DFT results

Ge₂Pb₂TiV₃ (P3m1); LDA; cell volume 139.5 Å³; number of atoms in the cell 8
InTi₃ (Pm3̄m); vdW-DF3-opt1; volume of the conventional unit cell 69.67 Å³; number of formula units Z 1
Zn2GaAl3O8 (Cm); GGA-PBE; volume of the unit cell (28 atoms) 290.6 Å³
ClO₃SbTi (C2/m); r2SCAN+rVV10; unit-cell volume (24 atoms) 371.0 Å³
Al₂B₂Fe (P4/mbm); r²SCAN; unit-cell volume 95.30 Å³; number of formula units Z 2
AlAs₆BGa₂Y₂ (C2); HSE; volume of the unit cell 587.2 Å³; number of atoms in the cell 24
Pd₂Y₃ (R3̄); r²SCAN; volume of the conventional unit cell (hexagonal axes, 45 atoms) 1103 Å³
NbP₃Ta₂ (P6̄2m); GGA-PBEsol; conventional cell volume (12 atoms) 186.3 Å³
AlMnO₅Zr (Cmc2₁); r2SCAN+U; unit cell volume 378.9 Å³; number of formula units Z 4
GaIr₂W (P4/mmm); r²SCAN; unit-cell volume 57.62 Å³; number of atoms in the cell 4
Ca₃Ge₂O₈Sr (Pm); r2SCAN+rVV10; conventional cell volume (14 atoms) 169.6 Å³; volume per atom 12.12 Å³
S₄Se₂Sn₂Ti (P3m1); r2SCAN+D3(BJ); unit-cell volume (9 atoms) 205.3 Å³
MoNb₅ (C2/m); r²SCAN; unit cell volume (24 atoms) 421.0 Å³
Li4Ti11B6O12 (C2/m); r²SCAN; cell volume 586.1 Å³; number of formula units Z 2
Cs₂F₄Sn (Fmm2); r²SCAN; conventional cell volume (Z = 4) 705.0 Å³; volume per atom 25.18 Å³
MgO₂Sn (Pm); PET-OMat-S (machine-learned potential); unit cell volume 205.8 Å³; number of formula units Z 3
S₃SiTl₂ (C2/m); SG4; conventional cell volume 611.0 Å³; number of atoms in the cell 24
CdMgSSe₂Zn (C2); PET-OMat-S (machine-learned potential); volume of the conventional unit cell 610.4 Å³; number of formula units Z 4
AgAu5Cu10 (Immm); r²SCAN; cell volume V (Z = 2) 442.2 Å³
Co₃Ir₅Nb₄ (P2/m); PET-OMat-S (machine-learned potential); volume of the unit cell 178.5 Å³; number of atoms in the cell 12; volume per atom 14.88 Å³
CaO₆SiTe (P312); TPSS; cell volume 109.0 Å³; number of formula units Z 1
CaCN2 (P63/mmc); AM05; unit-cell volume 116.7 Å³; number of formula units Z 2
FeOs₃Zr₂ (P6₃/mmc); r²SCAN; volume of the unit cell 195.6 Å³; number of formula units Z 2
In2GaAlN4 (Aem2); SevenNet-0 (machine-learned potential); unit cell volume 430.7 Å³; number of formula units Z 4